Simulation summary

## CuInMo2O8 (C2/c)
HSE06 + SOC results
undoped Seebeck coefficient (600 K): -329 μV/K
undoped Seebeck coefficient (900 K): -253 μV/K

## Mg2ScNbN4 (P2/m)
r²SCAN shifted to the HSE06 gap results
calculated onset above band gap: 0.54 eV
onset of direct absorption at 10 per μm: 2.71 eV
direct absorption at 589 nm: 1.5 per μm
efficiency of an ideal solar cell 0.5 μm thick by direct absorption: 21.1 %